Simulation summary

| Compound | Space group | System | Functional | Remark | Mean electron mass [electron masses] |
|---|---|---|---|---|---|
| K2Sm2PaSe6 | C2/m, monoclinic | - | r2SCAN+rVV10 | - | 1.40 |
| Rb3Mn2Cl7 | I4/mmm, tetragonal | - | r2SCAN+U+rVV10 | - | 2.30 |
| CsNa2Au3Sb2 | R-3m, rhombohedral | - | r2SCAN+rVV10 | - | 0.19 |
| C4H10N8O6Sr | P-1 | - | r2SCAN+rVV10 | - | 15.00 |
| Ga4BP5 | R3m | - | PBEsol+D3 | - | 0.24 |
| Sr2Bi4Ti5O18 | P1, triclinic | - | DFT-r2SCAN | - | 1.20 |
| RbW2MoO8 | P-3m1 | - | r2SCAN+U | - | 2.10 |
| CaC2N2SeS | P-1, triclinic | - | HLE17 | doubtful | 1.62 |
| SnPbGe4Si10 | Amm2 | +1.5% biaxial strain in the (010) plane | TASK | - | 0.23 |
| CuCr(PO4)2 | P2_1/m, monoclinic | - | r2SCAN+U | - | 7.30 |
| CsInSnBr4 | I4mm, tetragonal | - | r2SCAN+rVV10 | - | 0.28 |
| CaMn2Cl6 | C2/m, monoclinic | - | r2SCAN+U+rVV10 | - | 1.90 |